First-principles data

Formula & Space group & Functional & Result \\
\hline
ordered SnSe1.5S0.5 & Pmn2_1 & r2SCAN+rVV10 & density-of-states mass md* for holes 1.9 m_0; effective valence band density of states (300 K) 6.3e+19 per cm³; energy spacing of the two uppermost valence bands 0.02 eV \\
C4H3CuI2N2 & P2_1/c & r2SCAN+rVV10 & density-of-states mass md* for holes 5.3 m_0; effective valence band density of states (300 K) 3.1e+20 per cm³; energy spacing of the two uppermost valence bands 0.00 eV \\
lepidocrocite (ferric oxyhydroxide) & Cmc2_1 & r2SCAN+U+rVV10 & density-of-states mass md* for holes 5.0 m_0; effective valence band density of states (300 K) 2.8e+20 per cm³; VB1–VB2 splitting in the spin channel of the VBM 0.01 eV \\
C4H8AgNO2S & P2_12_12_1 & r2SCAN+rVV10 & density-of-states mass md* for holes 3.4 m_0; effective valence band density of states (300 K) 1.6e+20 per cm³; energy spacing of the two uppermost valence bands 0.00 eV \\
W2AgO2F9 & P2/c & r2SCAN+rVV10 & density-of-states mass md* for holes 31 m_0; effective valence band density of states (300 K) 4.4e+21 per cm³; energy spacing of the two uppermost valence bands 0.00 eV \\
stannous oxide & Pmn2_1 & r2SCAN+rVV10 & density-of-states mass md* for holes 1.7 m_0; effective valence band density of states (300 K) 5.6e+19 per cm³; energy spacing of the two uppermost valence bands 2.21 eV \\